Computed values

Calculations on Y2CuGa3 in P3m1 with phonons alone in PBEsol, at 300 K yield a mean free path of electrons at 300 K of 12.9 nm.

Calculations on RuBeGe in #129 with DFT-r2SCAN yield a volume of 12.7 Å³ per atom.